r²SCAN+U predicts that Zn2FeCr3O8 [R-3m] has an isochoric molar heat capacity at 50 K of 22 J/(mol K), an isochoric molar heat capacity at 100 K of 81 J/(mol K), an isochoric molar heat capacity at 200 K of 193 J/(mol K), an isochoric molar heat capacity at 298 K of 258 J/(mol K), an isochoric molar heat capacity at 600 K of 322 J/(mol K) and an isochoric molar heat capacity at 1000 K of 339 J/(mol K).
r²SCAN gives barium nickel arsenide (BaNiAs) [P2<sub>1</sub>3] a formation energy relative to the convex hull of 45 meV per atom, a cohesive energy of the solid of 4.03 eV atom⁻¹, a D(E<sub>F</sub>) of 0.45 per eV per atom, a Sommerfeld constant without mass enhancement of 3.18 mJ/(mol K²) and a ρ<sub>calc</sub> of 6.45 g/cm3.
r²SCAN predicts that a-Mg<sub>56</sub>Cu<sub>23</sub>P<sub>21</sub> (remark: a learned potential made the glass; the alloy has partly unmixed) has a S<sub>vib</sub> at T = 300 K of 3.64 k_B per atom and a zero-point energy per atom of 37.3 meV per atom.
r²SCAN predicts that intermetallic ZrIrIn<sub>2</sub> [Cmcm] has a formation energy relative to the convex hull of 93 meV per atom, a cohesive energy of the solid of 4.89 eV atom⁻¹, a D(E<sub>F</sub>) of 0.22 per eV per atom, a Sommerfeld constant without mass enhancement of 2.12 mJ/(mol K²), a ρ<sub>calc</sub> of 10.44 g/cm3 and a heat of formation with spin-orbit effects included of -0.479 eV atom⁻¹.
r²SCAN+rVV10 predicts that non-crystalline Y<sub>2</sub>O<sub>3</sub>-doped Al<sub>2</sub>O<sub>3</sub> (21 mol% Y<sub>2</sub>O<sub>3</sub>) (remark: a learned potential made the glass) has a S<sub>vib</sub> at T = 300 K of 1.79 k_B per atom and a zero-point energy per atom of 84.7 meV per atom.
r²SCAN predicts that calcium lanthanum zinc silicide (CaLa<sub>2</sub>Zn<sub>4</sub>Si<sub>4</sub>) [Immm] has a formation energy relative to the convex hull of 19 meV per atom, a cohesive energy of the solid of 3.70 eV atom⁻¹, a D(E<sub>F</sub>) of 0.42 per eV per atom, a Sommerfeld constant without mass enhancement of 10.8 mJ/(mol K²) and a ρ<sub>calc</sub> of 5.17 g/cm3.
r²SCAN gives Sr<sub>7</sub>SnB<sub>6</sub>O<sub>18</sub> [R-3] a vib. entropy (50 K) of 54 J/(mol K), a vib. entropy (100 K) of 186 J/(mol K), a vib. entropy (200 K) of 435 J/(mol K), a vib. entropy (298 K) of 634 J/(mol K), a vib. entropy (600 K) of 1069 J/(mol K) and a vib. entropy (1000 K) of 1440 J/(mol K).
r²SCAN+rVV10 predicts that TiSbS<sub>4</sub> [C2/m] has a formation energy relative to the convex hull of 54 meV per atom, a cohesive energy of the solid of 4.18 eV atom⁻¹, a D(E<sub>F</sub>) of 0.34 per eV per atom, a Sommerfeld constant without mass enhancement of 4.74 mJ/(mol K²), a ρ<sub>calc</sub> of 3.80 g/cm3 and a heat of formation with spin-orbit effects included of -0.840 eV atom⁻¹.
r²SCAN gives titanium indium carbide (Ti<sub>5</sub>In<sub>2</sub>C<sub>3</sub>) [R-3m] a formation energy relative to the convex hull of 1 meV per atom, a cohesive energy of the solid of 5.96 eV atom⁻¹, a D(E<sub>F</sub>) of 0.28 per eV per atom, a Sommerfeld constant without mass enhancement of 6.7 mJ/(mol K²) and a ρ<sub>calc</sub> of 5.98 g/cm3.
r²SCAN predicts that intermetallic Pd<sub>8</sub>AuSn<sub>6</sub> [R-3] has a formation energy relative to the convex hull of 75 meV per atom, a cohesive energy of the solid of 4.12 eV atom⁻¹, a D(E<sub>F</sub>) of 0.37 per eV per atom, a Sommerfeld constant without mass enhancement of 13.2 mJ/(mol K²), a ρ<sub>calc</sub> of 10.09 g/cm3 and a heat of formation with spin-orbit effects included of -0.398 eV atom⁻¹.
PBEsol+DMFT gives intermetallic Ni<sub>7</sub>Pt [P4/mmm] an electronic specific heat coefficient C<sub>el</sub>/T of 128.56 mJ/(mol K²).
r²SCAN predicts that zirconium titanium gold germanide (ZrTiAu<sub>2</sub>Ge<sub>4</sub>) [P4mm] has a formation energy relative to the convex hull of 113 meV per atom, a cohesive energy of the solid of 4.42 eV atom⁻¹, a D(E<sub>F</sub>) of 0.40 per eV per atom, a Sommerfeld constant without mass enhancement of 7.60 mJ/(mol K²), a ρ<sub>calc</sub> of 9.81 g/cm3 and a heat of formation with spin-orbit effects included of -0.332 eV atom⁻¹.
r²SCAN predicts that SrCa3Si2 [Pmc21] has an isochoric molar heat capacity at 50 K of 43.8 J/(mol K), an isochoric molar heat capacity at 100 K of 97.2 J/(mol K), an isochoric molar heat capacity at 200 K of 132.6 J/(mol K), an isochoric molar heat capacity at 298 K of 141.6 J/(mol K), an isochoric molar heat capacity at 600 K of 147.6 J/(mol K) and an isochoric molar heat capacity at 1000 K of 148.8 J/(mol K).
r²SCAN gives intermetallic CoPd<sub>4</sub>Au [Pmmm] a formation energy relative to the convex hull of 30 meV per atom, a cohesive energy of the solid of 4.11 eV atom⁻¹, a D(E<sub>F</sub>) of 0.67 per eV per atom, a Sommerfeld constant without mass enhancement of 9.48 mJ/(mol K²), a ρ<sub>calc</sub> of 12.65 g/cm3 and a heat of formation with spin-orbit effects included of -0.026 eV atom⁻¹.
r²SCAN+rVV10 gives rubidium magnesium zirconium selenide (RbMgZrSe<sub>3</sub>) [P2<sub>1</sub>/m] a formation energy relative to the convex hull of 69 meV per atom, a cohesive energy of the solid of 4.28 eV atom⁻¹, a D(E<sub>F</sub>) of 0.09 per eV per atom, a Sommerfeld constant without mass enhancement of 1.32 mJ/(mol K²) and a ρ<sub>calc</sub> of 4.30 g/cm3.
r²SCAN gives intermetallic Co<sub>3</sub>Pd<sub>5</sub> [P4/mmm] a formation energy relative to the convex hull of 23 meV per atom, a cohesive energy of the solid of 4.34 eV atom⁻¹, a D(E<sub>F</sub>) of 0.79 per eV per atom, a Sommerfeld constant without mass enhancement of 14.88 mJ/(mol K²) and a ρ<sub>calc</sub> of 10.81 g/cm3.
r²SCAN gives intermetallic Ti<sub>2</sub>V<sub>3</sub>Ni [R-3m] a formation energy relative to the convex hull of 18 meV per atom, a cohesive energy of the solid of 4.80 eV atom⁻¹, a D(E<sub>F</sub>) of 0.88 per eV per atom, a Sommerfeld constant without mass enhancement of 12.42 mJ/(mol K²) and a ρ<sub>calc</sub> of 6.04 g/cm3.
PBEsol gives stannite SnHgCu<sub>2</sub>Te<sub>4</sub> a minimum optical phonon frequency ω<sub>min</sub> at the Γ point (imaginary modes negative) of 37.20 cm^-1, a mean linear thermal expansivity at 300 K of 7.663 ×10⁻⁶ K⁻¹, an average Grüneisen parameter at 300 K of 0.863, a molar heat capacity at constant pressure and 300 K of 194.96 J/(mol K) and a third-law entropy at 298.15 K of 360.00 J/(mol K).
r²SCAN gives strontium copper phosphide (SrCu<sub>4</sub>P<sub>2</sub>) [P4<sub>2</sub>/mnm] a formation energy relative to the convex hull of 34 meV per atom, a cohesive energy of the solid of 3.89 eV atom⁻¹, a D(E<sub>F</sub>) of 0.19 per eV per atom, a Sommerfeld constant without mass enhancement of 3.08 mJ/(mol K²) and a ρ<sub>calc</sub> of 6.38 g/cm3.
r²SCAN gives TiCu5Zn4 [P4/mmm] a formation energy relative to the convex hull of 31 meV per atom, a cohesive energy of the solid of 3.12 eV atom⁻¹, a D(E<sub>F</sub>) of 0.36 per eV per atom, a Sommerfeld constant without mass enhancement of 8.5 mJ/(mol K²) and a ρ<sub>calc</sub> of 8.13 g/cm3.
r²SCAN+rVV10 predicts that Ba<sub>2</sub>N<sub>2</sub>I [C2/c] has an isochoric molar heat capacity at 50 K of 48.5 J/(mol K), an isochoric molar heat capacity at 100 K of 76.0 J/(mol K), an isochoric molar heat capacity at 200 K of 99.5 J/(mol K), an isochoric molar heat capacity at 298 K of 108.5 J/(mol K), an isochoric molar heat capacity at 600 K of 118.5 J/(mol K) and an isochoric molar heat capacity at 1000 K of 122.0 J/(mol K).
PBEsol+DMFT gives intermetallic MgLa<sub>2</sub>CoCd [P4/mmm] an electronic specific heat coefficient C<sub>el</sub>/T of 9.100 mJ/(mol K²).
PBEsol+DMFT gives zinc-blende cobalt mononitride (CoN) (-1% biaxial strain parallel to (110)) an electronic specific heat coefficient C<sub>el</sub>/T of 5.156 mJ/(mol K²).
PBEsol+DMFT gives intermetallic CoPt<sub>2</sub>Ni<sub>3</sub> [Cm] an electronic specific heat coefficient C<sub>el</sub>/T of 124.56 mJ/(mol K²).